Simulation summary

At the r2SCAN level, TlSb4F13 (I-4, No. 82) shows a unit-cell volume of 599.8 Å³ and a number of formula units Z of 2.
According to TM, MnBO3 (R-3c, No. 167) has a unit-cell volume (hexagonal axes, 30 atoms) of 269.0 Å³ and a volume per atom of 8.967 Å³.
According to rVV10, ZnSn2HgO4 (P4/nmm, No. 129) has a unit cell volume of 264.4 Å³ and a number of atoms in the cell of 16.
According to r2SCAN, AlY6Te2 (P-62m, No. 189) has a conventional cell volume (9 atoms) of 254.4 Å³.
At the WC level, Ti2Ni2GeSi (R3m) shows a volume of the unit cell (hexagonal axes, 18 atoms) of 259.8 Å³.
At the r2SCAN level, InCdZn2Zr8C4 (Imm2, No. 44) shows a unit cell volume (32 atoms) of 568.7 Å³.
According to HSE06, tantalum(V) oxide (I-4, No. 82) has a unit-cell volume (Z = 10) of 956.9 Å³.
At the r2SCAN level, AlSi6 (P-3m1, No. 164) shows a cell volume of 1558 Å³ and a number of atoms in the cell of 77.
At the r2SCAN level, In2Ag3 (P-3m1, No. 164) shows a unit cell volume (Z = 1) of 105.4 Å³.
According to r2SCAN, Al4La (I4/mmm, No. 139) has a volume of the conventional unit cell (Z = 2) of 212.2 Å³ and a volume per atom of 21.22 Å³.
At the r2SCAN level, ZrTi3Hf2N6 (P-3m1, No. 164) shows a unit cell volume of 128.0 Å³, a number of atoms in the cell of 12 and a volume per atom of 10.67 Å³.
According to PBE, PbNbO3 (Pm-3m) has a unit cell volume (Z = 1) of 68.08 Å³ and a volume per atom of 13.62 Å³.
According to LAK, MoSiGe (P3212, No. 153) has a conventional cell volume (Z = 3) of 130.2 Å³.
At the r2SCAN+D3(BJ)-ATM level, monoclinic hafnium dioxide shows a unit cell volume of 137.6 Å³ and a number of atoms in the cell of 12.
At the PBE level, SnPt2Li (Fm-3m, No. 225) shows a volume of the conventional unit cell of 256.8 Å³ and a number of atoms in the cell of 16.
At the r2SCAN level, YTiNi4Ga2 (P-6m2) shows a conventional cell volume (Z = 1) of 116.6 Å³.
According to PET-MAD-S 1.6 (machine-learned potential), AlAg3B8 (P6/mmm, No. 191) has a unit-cell volume of 119.6 Å³ and a number of formula units Z of 1.
At the r2SCAN+SOC level, Ca2SrSb2 (P-3m1, No. 164) shows a cell volume of 182.4 Å³, a number of atoms in the cell of 5 and a volume per atom of 36.49 Å³.
At the r2SCAN+rVV10 level, Rh2NiAl4 (R-3m) shows a cell volume V (hexagonal axes, Z = 3) of 295.3 Å³.
At the r2SCAN level, Zn3Au2 (R-3m, No. 166) shows a unit cell volume (hexagonal axes, 15 atoms) of 231.5 Å³ and a volume per atom of 15.44 Å³.
At the r2SCAN level, FeBiO4 (I41md) shows a conventional cell volume of 295.4 Å³ and a number of atoms in the cell of 24.
At the r2SCAN level, Hf7Pd16CuSn8 (Fm-3m) shows a unit cell volume (Z = 4) of 2230 Å³.
According to LDA, CsCl-type caesium bromide has a cell volume V (Z = 1) of 70.43 Å³.
At the PET-OMat-S (machine-learned potential) level, YMg4Ca (P-6m2, No. 187) shows a cell volume (12 atoms) of 323.4 Å³.
According to r2SCAN+D4, phosphorus(III) chloride (P21, No. 4) has a unit cell volume (Z = 2) of 225.6 Å³.
At the PBE+D3 level, gadolinium calcium oxoborate (Cm, No. 8) shows a conventional cell volume (36 atoms) of 450.4 Å³.
At the PET-OMat-S (machine-learned potential) level, Hg3ZnMg2Sr2Si4 (Cm, No. 8) shows a unit cell volume of 536.7 Å³ and a number of atoms in the cell of 24.
According to r2SCAN, Cr2YNaO8 (I-4m2, No. 119) has a cell volume V (24 atoms) of 315.8 Å³.
According to PBE+D3(BJ), Sc6TeSe5 (P3m1, No. 156) has a cell volume of 270.3 Å³ and a number of formula units Z of 1.
At the r2SCAN level, Ga2SrAs2O7 (R32, No. 155) shows a conventional cell volume (hexagonal axes, Z = 3) of 582.8 Å³ and a volume per atom of 16.19 Å³.
According to PBEsol, spinel zinc thiochromite (Fd-3m, No. 227) has a unit cell volume (Z = 8) of 964.3 Å³.
According to r2SCAN, Cu2ZnSiS4 (Pmn21) has a volume of the unit cell of 287.0 Å³ and a number of formula units Z of 2.